Computed values

Formula; Space group; Method; Result
Rb2SrV4O12; P4/nbm; DFT (r2SCAN); "mean on site force constant (Rb) 34 N/m; mean on site force constant (Sr) 96 N/m; mean on site force constant (V) 800 N/m; mean on site force constant (O) 256 N/m"
Na2MnCl4; Pbam; r2SCAN+U; "mean on site force constant (Na) 30 N/m; mean on site force constant (Mn) 84 N/m; mean on site force constant (Cl) 55 N/m"
KNaS2O7; P-1; DFT (r2SCAN); "mean on site force constant (K) 35 N/m; mean on site force constant (Na) 55 N/m; mean on site force constant (S) 1255 N/m; mean on site force constant (O) 384 N/m"
V2O3; Iba2; r2SCAN+U; "mean on site force constant (V) 292 N/m; mean on site force constant (O) 212 N/m"